| compound | symmetry | case | functional | magnetic-ion PDOS normalized to the total DOS at the poorer DMFT gap edge (0 when the gap is absent or determined by a wide band) [%] | electronic heat capacity coefficient by DMFT [mJ/(mol K²)] |
|---|---|---|---|---|---|
| Hf2Ti5 | R-3m | double counting: fixed, bands: pbesol, kelvin: 600 | PBEsol+DMFT at 600 K with a fixed double counting | 0.00 | 26.6 |
| ZrTiVMn3 | R3m | - | PBEsol+DMFT at 600 K with a fixed double counting | 0.00 | 50.4 |
| B4TiY | P6/mmm | - | r2SCAN+DMFT at 600 K with a fixed double counting | 0.00 | 3.72 |
| AlC2HfTa2 | P6_3/mmc | - | PBEsol+DMFT at 600 K with a fixed double counting | 0.00 | 3.78 |